First-principles data

r2SCAN predicts that V₂SnC MAX phase has a magnetic moment of 0.00 μB per formula unit.
PBEsol predicts that BaLaFeNbO₆ in Cm (remark: another spin order may be lower) has a magnetic moment of 4.0 μB per formula unit.
HSE06 predicts that ScHfAsS₂ in Fddd has a magnetic moment of 0.00 μB per formula unit.
MS-B86bl gives Co₄RuNi in P-6m2 (remark: another spin order may be lower) a magnetic moment of 7.21 μB per formula unit.
PBEsol predicts that AuCu3-type UPb₃ in Pm-3m (remark: not the ground state) has a magnetic moment of 2.57 μB per formula unit.
HSE06 predicts that B₂O₂NH in C2 has a magnetic moment of 0.00 μB per formula unit.
r2SCAN gives Co₄Pt₅Sb in P4/m a magnetic moment of 9.36 μB per formula unit.
r2SCAN+rVV10 gives LaSeS in P2₁/c a magnetic moment of 0.00 μB per formula unit.
LDA predicts that VAl₃O₆ in R3 (remark: other calculations of this phase find no net moment) has a magnetic moment of 2.0 μB per formula unit.
r2SCAN+rVV10 predicts that Hg3Re2O8 in P-1 has a magnetic moment of 0.00 μB per formula unit.
PBE gives Zr2Cu in I4/mcm a magnetic moment of 0.00 μB per formula unit.
r2SCAN+rVV10 gives FeSnF6 in R-3 (remark: other calculations of this phase find no net moment) a magnetic moment of 4.01 μB per formula unit.
r2SCAN predicts that CaFe₂Si₂ in I4/mmm has a magnetic moment of 0.00 μB per formula unit.
r2SCAN+rVV10 gives KIO₃ in P2₁3 a magnetic moment of 0.00 μB per formula unit.
r2SCAN+rVV10 gives CdGaSbS in Pmn2₁ a magnetic moment of 0.00 μB per formula unit.
r2SCAN+U+rVV10 predicts that KNiCl₃ in P6₃cm has a magnetic moment of 0.00 μB per formula unit.
r2SCAN gives Ni₂O(PO₄) in Pnma (remark: the magnetic order is undecided) a magnetic moment of 1.00 μB per formula unit.
r2SCAN gives MgCu₃H in Pm-3m a magnetic moment of 0.00 μB per formula unit.
r2SCAN+U predicts that Pu₃HfO₇ in Cmcm has a magnetic moment of 0.00 μB per formula unit.
vdW-DF predicts that Ta₄Co₆RhCu in Cm (remark: another spin order may be lower) has a magnetic moment of 2.09 μB per formula unit.
r2SCAN predicts that Ti₄Sb₃O₂ in P4/mmm has a magnetic moment of 0.00 μB per formula unit.
r2SCAN+U+rVV10 gives LiVH₄P₄O₁₄ in P-1 a magnetic moment of 0.00 μB per formula unit.
LDA gives PdNi₂Al in P4/mmm a magnetic moment of 0.29 μB per formula unit.
r2SCAN predicts that Ag₂PbO₂ in C2/c has a magnetic moment of 0.00 μB per formula unit.